First-principles data

crystal; symmetry; method; result
InCd₂Rb₂Cl₇; I4/mmm; r²SCAN+rVV10; cell volume V (Z = 2) 698.2 Å³
Mo; Fm-3m; GGA-PBEsol; "cell volume V 62.18 Å³; number of atoms in the cell 4"
Li₅HCl₄; I4/mmm; AM05; cell volume V (Z = 2) 317.9 Å³
Al₃MgAg₄O₈; R-3m; r²SCAN; cell volume V (hexagonal axes, Z = 3) 538.1 Å³